Simulation summary

Q: What does r2SCAN+rVV10 give for a (010)-oriented RaBiO$_2$Br surface [Cmcm, orthorhombic] (remark: may be polar)?
A: The surface energy per unit area is 1.2 J m-2.

Q: What does r2SCAN give for a (001)-oriented MnCu surface [P4/mmm, tetragonal]?
A: The surface energy per unit area is 2.1 J m-2.

Q: What does r2SCAN give for a (103)-oriented Co$_3$Ga$_2$ surface [P4/mmm, tetragonal]?
A: The surface energy per unit area is 1.9 J m-2.

Task: estimate the r2SCAN result for a (010)-oriented MnCu$_2$ surface [Cmme, orthorhombic].
Answer: surface energy per unit area 1.7 J m-2

Q: What does r2SCAN+U+rVV10 give for a (001)-oriented NbVO$_5$ surface [P4/n, tetragonal]?
A: The surface energy per unit area is 0.5 J m-2.

Task: estimate the r2SCAN+SOC result for a (101)-oriented Cu$_2$SiSe$_4$ surface [I$\bar{4}$2m, tetragonal] (4.7 Å film) (remark: doubtful: it includes the strain energy of another functional's geometry).
Answer: surface energy per unit area 0.3 J m-2

Q: What does r2SCAN give for a (112)-oriented Fe$_2$Ni$_8$Ge surface [C2/m, monoclinic]?
A: The surface energy per unit area is 2.0 J m-2.

Q: What does r2SCAN give for a (100)-oriented cubic perovskite BaVO$_3$ surface (terminated by half a plane of VO$_2$ over BaO)?
A: The surface energy per unit area is 1.2 J m-2.

Task: estimate the r2SCAN result for a (11$\bar{2}$0)-oriented Y$_5$Ge$_3$C surface [P6$_3$/mcm, hexagonal].
Answer: surface energy per unit area 1.2 J m-2

Task: estimate the r2SCAN+rVV10 result for the (101) surface of ZrAu [Cmcm].
Answer: surface energy per unit area 1.6 J m-2

Q: What does r2SCAN give for the (1-11) surface of Ca7Zn24GeO32 [P1]?
A: The surface energy per unit area is 0.8 J m-2.

Q: What does HSE06 give for a (001)-oriented PdHg surface [P2$_1$3, cubic] (10.4 Å film) (remark: doubtful: it includes the strain energy of another functional's geometry)?
A: The surface energy per unit area is 0.7 J m-2.

Q: What does r2SCAN give for the (101) surface of Ni2B [I4/mcm] (ending in Ni over B)?
A: The surface energy per unit area is 2.5 J m-2.

Task: estimate the r2SCAN result for a (001)-oriented LiPN$_2$ surface [I$\bar{4}$2d, tetragonal] (terminated by half a plane of N over LiP).
Answer: surface energy per unit area 2.6 J m-2

Task: estimate the PBEsol result for the (11-20) surface of CoSe [R3m] (no spin).
Answer: surface energy per unit area 0.5 J m-2

Q: What does r2SCAN give for the (21$\bar{3}$0) facet of silicon dioxide (SiO$_2$) [P6$_3$22, hexagonal] (terminated by O over Si$_2$O, O and O)?
A: The surface energy per unit area is 1.5 J m-2.
Measurements on SiO2 (phase not stated) find a mean surface energy of 0.287 J/m² (surface free energy in vacuo).

Q: What does PBEsol give for a (001)-oriented LaPd$_4$Sn$_2$ surface [P4$_2$/mnm, tetragonal] (10.6 Å film)?
A: The surface energy per unit area is 1.4 J m-2.

Task: estimate the r2SCAN result for a (100)-oriented Ir$_2$ZrAl surface [P4/mmm, tetragonal].
Answer: surface energy per unit area 2.1 J m-2

Q: What does HSEsol+SOC give for the (010) facet of lanthanum orthoniobate (LaNbO$_4$) [P2/c, monoclinic] (5.7 Å film) (remark: doubtful: it includes the strain energy of another functional's geometry)?
A: The surface energy per unit area is 1.1 J m-2.

Task: estimate the PBEsol result for a (110)-oriented FeNi$_2$ surface [I4/mmm, tetragonal] (8.7 Å film).
Answer: surface energy per unit area 2.7 J m-2

Task: estimate the r2SCAN result for the (10-13) surface of Mn2Co3Al [P-3m1].
Answer: surface energy per unit area 2.5 J m-2

Task: estimate the r2SCAN+rVV10 result for a (100)-oriented Ba$_5$As$_4$ surface [Cmce, orthorhombic] (terminated by As over 2 Ba).
Answer: surface energy per unit area 0.7 J m-2

Q: What does r2SCAN give for a (301)-oriented Fe$_8$Al surface [I4/mmm, tetragonal]?
A: The surface energy per unit area is 2.4 J m-2.

Task: estimate the r2SCAN+rVV10 result for the (11-1) surface of Bi4Sb2S9 [C2/c] (ending in half a plane of Bi2S2 over S).
Answer: surface energy per unit area 0.3 J m-2